[r²SCAN] LaTiNbIr2 (I-4m2): reflectance (λ = 450 nm) = 42 %, reflectance (λ = 550 nm) = 53 %, reflectance (λ = 633 nm) = 54 %, reflectance (λ = 650 nm) = 54 %
[r2SCAN+D4] InAl3P4 (Cm): atomic volume = 21.5 Å3/atom